tetragonal AcPb₂NaS₄ (I4/mmm) by r2SCAN shifted to the HSE06 gap + spin-orbit coupling → calculated absorption threshold measured from the band-gap energy 0.12 eV, lowest photon energy with direct absorption coefficient α_dir ≥ 10 μm⁻¹ 1.82 eV, coefficient of direct absorption for 589 nm light 21 per μm, ideal solar cell efficiency η (thickness L = 0.5 μm, direct absorption) 17.9 %
orthorhombic Tl₂BaTe₄ (Cccm) by PET-OMat-S (machine-learned potential) → lowest ω_opt(Γ) (< 0 if imaginary) 17.75 cm⁻¹